Computed values

With r2SCAN with HSE06 band edges, we obtain for interstitial Hf in HfOS (P213) (remark: further charges may be stable) a zero-phonon line (ZPL) for electron capture at q = +3 of 2.02 eV, a reorganization energy for electron capture by the q = +3 defect of 0.40 eV, an emission maximum assuming radiative electron capture by a center of charge +3 of 1.62 eV and a photoluminescence linewidth at 300 K for recombination of a conduction-band electron with the defect in charge state +3 of 0.39 eV.
With r2SCAN shifted to the HSE06 gap, we obtain for Y6CrGe2S14 (P1) a n∞ of 2.53, an electronic dielectric constant of 6.40, a refractive index n (λ = 589 nm) of 2.74, a long-wavelength birefringence of 0.051, a 589 nm birefringence of 0.163 and a direct absorption onset at α = 1 μm⁻¹ of 1.82 eV.
With PBEsol, we obtain for PtZn2Al (P63/mmc) a wavenumber of the lowest-lying optical phonon at the Brillouin zone centre (negative if imaginary) of 50.96 cm-1, a 300 K lattice-scattering resistivity in the basal plane of 7.660 μΩ·cm, a phonon-induced electrical resistivity in the c direction at 300 K of 17.53 μΩ·cm, an e-ph coupling constant of 0.312 and a mean free path le of conduction electrons at 300 K of 14.69 nm.
With r²SCAN, we obtain for PrFeGe2 (Cmcm) a magnetization M of 1.3 μB per atom.